Calculated properties

r2SCAN predicts that NaB3As [P-3m1] has a volume of the conventional unit cell (10 atoms) of 141.4 Å³.

PET-OMat-S (machine-learned potential) predicts that WCrO6 [P4/n] has a cell volume of 227.3 Å³, a number of formula units Z of 2 and a volume per atom of 14.21 Å³.

N12 predicts that BaAg2Zn [R-3m] has a volume of the conventional unit cell (hexagonal axes, 12 atoms) of 312.2 Å³.

r2SCAN gives W31Ru [Fm-3m] a unit cell volume of 2029 Å³ and a number of atoms in the cell of 128.